Computed values

Task: estimate the r²SCAN result for LaRh2Ga9 (P6/mmm).
Answer: ε_2 at 0.5 eV excluding the intraband (Drude) term 38, ε_2 at 0.75 eV excluding the intraband (Drude) term 27, ε_2 at 1 eV excluding the intraband (Drude) term 32, ε_2 at 1.25 eV excluding the intraband (Drude) term 36, ε_2 at 1.5 eV excluding the intraband (Drude) term 46 and ε_2 at 2 eV excluding the intraband (Drude) term 37

Task: estimate the r²SCAN result for Sr3InRhO6 (R-3c) (at 600 K).
Answer: heat-carrier mean free path (median) 13 nm, thermal-conductivity-weighted median phonon group velocity 3.0 km/s and median relaxation time of heat-carrying phonons 3.4 ps

Task: estimate the r²SCAN result for V12As7 (P-6).
Answer: μ_0M 0.023 T and spin polarization at the Fermi level 32 %

Task: estimate the r²SCAN result for Nd₆LuMg₂₂ (R3m) (nonmagnetic calculation).
Answer: V/N 26.1 A^3/atom

Task: estimate the AMSET (r2SCAN's bands fitted to HSE06's, without spin-orbit coupling) result for KLiO (Cmce) (temperature: 300, bands: hse06, carriers: electrons, doping: 19).
Answer: Seebeck coefficient calculated with AMSET at room temperature and an electron concentration of 10¹⁹ cm⁻³ -177 uV/K, (S²σ)_max (n-type, T = 300 K, AMSET) 2.5 μW/(cm K²), maximum n-type power factor along the best axis at room temperature (AMSET) 3.0 μW/(cm K²), AMSET n-type PF_best/PF_worst at room temperature and the optimal doping for the best axis 1.3 and peak dimensionless figure of merit for electron carriers at room temperature with an assumed phonon thermal conductivity κ_ph 0.07

Task: estimate the r2SCAN+rVV10 result for C₁₀H₉NO₆ (P1̄).
Answer: EFG V_zz (N) -2.28 ×10²¹ V/m², N quadrupolar asymmetry parameter η_Q 0.12, magnitude of e²qQ/h at the N site 1.13 MHz and highest pure quadrupole resonance frequency of nitrogen 0.878 MHz

Task: estimate the r²SCAN result for RuCo₂Ni₂Al₅(112̄0) surface (Cm) (6.1-Å-thick slab).
Answer: calculated band gap E_g 0.00 eV

Q: What does r2SCAN+rVV10 give for Sr₅SnTe₆ (C2/m)?
A: The one-dimensional r.m.s. amplitude of vibration of strontium atoms at 298 K is 0.112 Å, the one-dimensional r.m.s. amplitude of vibration of tin atoms at 298 K is 0.134 Å and the one-dimensional r.m.s. amplitude of vibration of tellurium atoms at 298 K is 0.109 Å.

Task: estimate the r²SCAN result for PtAu₃ (I4/mmm).
Answer: magnetic moment 0.00 μB per atom

Task: estimate the r2SCAN+rVV10 result for NaHgAs(210) surface (Pnma).
Answer: E_vac − E_F 4.36 eV

Q: What does r2SCAN+rVV10 give for beta-gold monoselenide?
A: The shortest Au–Se distance is 2.43 Å.

Task: estimate the r²SCAN result for K₃Pt₄Pb₄ (I4̄3m).
Answer: modulus of elasticity in shear 23 GPa and tensile modulus 60 GPa

Task: estimate the HSE06+D3(BJ) result for LaSe2Cl2 (C2/m).
Answer: maximum zone-centre vibrational frequency of the computational cell 350.9 cm^-1

Q: What does r2SCAN+U give for Al₂V₂O₇ (C2/c)?
A: The electron effective mass m* is 9.30 mₑ.

Task: estimate the r2SCAN+rVV10 with HSE06 band edges result for F on S's site in RbSbS2 (P-1) (site 2i at 0.33 0.98 0.37).
Answer: E(+1/−1) - E_VBM 1.64 eV and E_CBM - E(+1/−1) 1.05 eV

Q: What does r²SCAN give for ZrVMo (Imma)?
A: The C44 is 50.2 GPa, the C55 is 39.2 GPa and the C66 is 40.0 GPa.

Q: What does HSE06 give for LaMg2TaN4 (Pmn21)?
A: The calculated smallest direct gap is 3.71 eV, the calculated band gap with SOC is 3.42 eV and the calculated E_g^dir (with SOC) is 3.69 eV.

Q: What does PBEsol give for Ni₃Au₂Zn₃ (P4̄m2) (uniaxial strain ε = +0.75% along [001])?
A: The V/N is 13.1 A^3/atom.

Task: estimate the r²SCAN result for MgPd₄Ga₂Al (R3̄m).
Answer: daylight transmission at 10 nm thickness 69 %, width of the hyperbolic frequency range 0.00 eV and average interband contribution to Im(ε) in the 800–2500 nm range 12

Task: estimate the PBEsol result for Mn2AlB2 MAB phase (Cmmm) (-1.2% biaxial strain in the (100) plane).
Answer: longest Al–neighbour distance in the first coordination sphere 2.236 Å and (100) out-of-plane strain 0.723 %

Q: What does r2SCAN with HSE06's shift give for glassy ITO (In:Sn = 56:44) (remark: a learned potential made the glass)?
A: The refractive index at 633 nm is 2.106.

Q: What does r2SCAN+rVV10 give for KNiAs (C2/m)?
A: The ε_2 at 0.5 eV excluding the intraband (Drude) term is 18, the ε_2 at 0.75 eV excluding the intraband (Drude) term is 46, the ε_2 at 1 eV excluding the intraband (Drude) term is 20, the ε_2 at 1.25 eV excluding the intraband (Drude) term is 7.9, the ε_2 at 1.5 eV excluding the intraband (Drude) term is 5.4 and the ε_2 at 2 eV excluding the intraband (Drude) term is 2.7.

Task: estimate the r²SCAN result for Ca₂ScRuO₆ (P2₁/c).
Answer: Sc 3d orbital occupancy per atom 1.3, scandium 3d band centre (filled states only, valence band top at zero) -3.25 eV, Ru 4d orbital occupancy per atom 5.5, ruthenium 4d band centre (filled states only, valence band top at zero) -4.32 eV, O 2p orbital occupancy per atom 5.1 and oxygen 2p band centre (filled states only, valence band top at zero) -2.75 eV

Task: estimate the HSE06 result for V_Sr in Li₄SrP₂ (R3̄m).
Answer: E_CBM - E(+2/0) 1.32 eV, E(0/−2) - E_VBM 0.35 eV and E_CBM - E(0/−2) 1.30 eV

Q: What does r2SCAN+U give for Cd₂Cr₂O₇ (P1̄)?
A: The formation energy relative to the convex hull is 35 meV per atom and the mass density is 5.19 g/cm3.

Task: estimate the PBEsol+DMFT result for rhombohedral lanthanum orthoferrite (uniaxial strain ε = -2% along [112̄0]).
Answer: largest lasting magnetic moment of any d shell in the paramagnetic regime 4.630 Bohr magnetons and maximum equal-time d-shell moment 4.663 Bohr magnetons

Task: estimate the r2SCAN+rVV10 result for FrBrCl₃ (P1).
Answer: formation energy relative to the convex hull 28 meV per atom, mass density 3.85 g/cm3 and SOC-corrected formation energy -1.060 eV per atom

Q: What does r2SCAN+rVV10 give for Fm-3m Ni(111) on P63mc CdSe(10-10) (remark: this method failed a lab check: work of separation)?
A: The work of separation is 1.47 J m⁻².

Q: What does r²SCAN give for Mg₂CuN (Cmcm)?
A: The average Bader volume of Mg is 5.6 Å^3, the average Bader volume of Cu is 22.8 Å^3 and the average Bader volume of N is 20.0 Å^3.

Q: What does r2SCAN+rVV10 give for NiS2 (P-3m1)?
A: The mass density is 4.319 g/cm3, the mean NN distance is 2.252 Å, the cell length a is 3.345 Å and the average of the 3 shortest interatomic distances from the S site is 2.252 Å.
When NiS2 (Pa-3) is measured, the density is 4455 kg/m³.

Task: estimate the r2SCAN+rVV10 with HSE06 band edges result for V_Hg in Ag₂HgSnTe₃S (Cm) (Δμ at the growth limit of lowest defect ΔH_f) (remark: further charges may be stable).
Answer: midgap formation energy 1.10 eV

Task: estimate the r2SCAN+rVV10 and r2SCAN result for AgGaTeS (Cc) (remark: signs depend on the cell's orientation).
Answer: e11 coefficient -0.07 C m⁻², e12 coefficient 0.06 C m⁻², e13 coefficient 0.05 C m⁻², e15 coefficient -0.20 C m⁻², e24 coefficient 0.22 C m⁻² and e26 coefficient 0.08 C m⁻²